Calculated properties

Calculations on trigonal CaGa4As4 (calcium gallium arsenide) (P-3m1) with r²SCAN yield a cell volume of 206.4 Å³, a number of atoms in the cell of 9 and a volume per atom of 22.93 Å³.
With PBEsol, we obtain for tetragonal Ge1 O8 Si1 Sn2 (I-4) a cell volume of 242.0 Å³ and a number of formula units Z of 2.
With PBEsol, we obtain for hexagonal PtZn3 intermetallic (P6_3/mmc) a cell volume of 110.4 Å³ and a number of formula units Z of 2.
Calculations on double perovskite Ba2ScTaO6 with TPSS yield a cell volume (40 atoms) of 563.8 Å³.
With optB86b-vdW, we obtain for hexagonal NaSnP (sodium tin phosphide) (P6_3mc) a cell volume of 152.6 Å³ and a number of formula units Z of 2.
With PBEsol, we obtain for hexagonal LaRh6Ge4 (lanthanum rhodium germanide) (P-6m2) a cell volume of 170.3 Å³ and a number of atoms in the cell of 11.
With vdW-DF3-opt2, we obtain for tetragonal TiZrSb (titanium zirconium antimonide) (I4mm) a cell volume (Z = 2) of 120.7 Å³ and a volume per atom of 20.12 Å³.
Calculations on triclinic As1 Bi1 Mn1 O5 (P-1) with r2SCAN+U yield a cell volume (16 atoms) of 222.6 Å³.
With PBEsol, we obtain for monoclinic Ta3NbW8 intermetallic (Cm) a cell volume of 389.4 Å³, a number of formula units Z of 2 and a volume per atom of 16.23 Å³.
Calculations on alpha-iron(II) sulphate with MACE-MPA-0 (machine-learned potential) yield a cell volume (24 atoms) of 295.4 Å³.
With r²SCAN, we obtain for monoclinic Li3Ag2Cl6 (lithium silver chloride) (C2/m) a cell volume of 442.9 Å³ and a number of atoms in the cell of 22.
With HSE06, we obtain for monoclinic gallium orthovanadate (P2/c) a cell volume of 114.8 Å³ and a number of atoms in the cell of 12.